Computed values

According to r2SCAN+rVV10, CsFO2S (P21/m, No. 11) has a net moment per formula unit of 0.00 μB. According to r²SCAN, Th2O2S (P-3m1) has a net moment per formula unit of 0.00 μB. At the r2SCAN+rVV10 level, AsKMn2Se (I4mm, No. 107) shows a net moment per formula unit of 0.00 μB. According to r2SCAN+U+rVV10, CoVCl6 (cobalt vanadium chloride) (R-3, No. 148) (remark: the magnetic order is undecided) has a net moment per formula unit of 0.00 μB. At the r²SCAN level, AlAs2Cu2GaO10 (P21, No. 4) shows a net moment per formula unit of 0.00 μB. According to r²SCAN, pyrite-type MnS2 has a net moment per formula unit of 0.00 μB. According to r²SCAN, Ti3PdAl4 intermetallic (P4/mmm, No. 123) has a net moment per formula unit of 0.00 μB. At the r²SCAN level, P3SZr2 (P4mm, No. 99) shows a net moment per formula unit of 0.00 μB. According to r2SCANh, Zn15RhO16 (zinc rhodium oxide) (Cm, No. 8) (remark: the magnetic order is undecided) has a net moment per formula unit of 3.00 μB. According to r²SCAN, NaCuSb (sodium copper antimonide) (P63/mmc, No. 194) has a net moment per formula unit of 0.22 μB. According to r²SCAN, HfMoNiB2 (hafnium molybdenum nickel boride) (Imm2, No. 44) has a net moment per formula unit of 0.00 μB. At the r²SCAN level, BaGa2 intermetallic (Imma, No. 74) shows a net moment per formula unit of 0.00 μB.